Boltzmann equation in PET-OMat, on a structure that the potential relaxed and DFT didn't predicts that magnesium chromite (MgCr2O4) (No. 227) (temperature: 300) (remark: without scattering by spins) has an average κL at 300 K (MLIP, BTE) of 51.43 W/mK, a highest principal lattice thermal conductivity at 300 K from the Peierls–Boltzmann equation with a machine-learned force field of 51.43 W/mK, a Boltzmann-transport lattice thermal conductivity κl along the poorest-conducting direction at 300 K from a machine-learned force field of 51.43 W/mK, a lattice thermal conductivity anisotropy ratio κ_max/κ_min at 300 K (BTE, machine-learned potential) of 1.00, an orientation-averaged phonon thermal conductivity at 300 K excluding phonon-isotope scattering (BTE with MLIP force constants) of 52.52 W/mK and an aa component of the lattice thermal conductivity tensor at 300 K (phonon Boltzmann equation, ML interatomic potential) of 51.43 W/mK.
Boltzmann equation in PET-MAD, on a structure that the potential relaxed and DFT didn't predicts that Tl2BaTe2 (No. 166) (temperature: 300) has an average κL at 300 K (MLIP, BTE) of 0.62 W/mK, a highest principal lattice thermal conductivity at 300 K from the Peierls–Boltzmann equation with a machine-learned force field of 0.67 W/mK, a Boltzmann-transport lattice thermal conductivity κl along the poorest-conducting direction at 300 K from a machine-learned force field of 0.53 W/mK, a lattice thermal conductivity anisotropy ratio κ_max/κ_min at 300 K (BTE, machine-learned potential) of 1.27, an orientation-averaged phonon thermal conductivity at 300 K excluding phonon-isotope scattering (BTE with MLIP force constants) of 0.62 W/mK and a MLIP-BTE average phonon linewidth normalized by frequency at 300 K of 4.60 %.
Boltzmann equation in PET-MAD, on a structure that the potential relaxed and DFT didn't predicts that CdAu2SnS4 (C2/m) (temperature: 300) has an average κL at 300 K (MLIP, BTE) of 2.95 W/mK, an orientation-averaged phonon thermal conductivity at 300 K excluding phonon-isotope scattering (BTE with MLIP force constants) of 2.97 W/mK, a MLIP-BTE average phonon linewidth normalized by frequency at 300 K of 3.55 %, a relative weight of the Wigner coherence term in κ_lat at 300 K (BTE with an ML interatomic potential) of 4.61 %, a four-phonon scattering fraction for heat-carrying phonons at 300 K (BTE, MLIP) of 18.5 % and a phonon mean free path at 50% cumulative lattice thermal conductivity at 300 K (BTE, machine-learning potential) of 45.3 nm.
Boltzmann equation in PET-MAD, on a structure that the potential relaxed and DFT didn't gives Ba2CaSb2 (I-42d) (temperature: 300) an average κL at 300 K (MLIP, BTE) of 0.43 W/mK, a highest principal lattice thermal conductivity at 300 K from the Peierls–Boltzmann equation with a machine-learned force field of 0.47 W/mK, a Boltzmann-transport lattice thermal conductivity κl along the poorest-conducting direction at 300 K from a machine-learned force field of 0.36 W/mK, a lattice thermal conductivity anisotropy ratio κ_max/κ_min at 300 K (BTE, machine-learned potential) of 1.33, an orientation-averaged phonon thermal conductivity at 300 K excluding phonon-isotope scattering (BTE with MLIP force constants) of 0.43 W/mK and a MLIP-BTE average phonon linewidth normalized by frequency at 300 K of 3.88 %.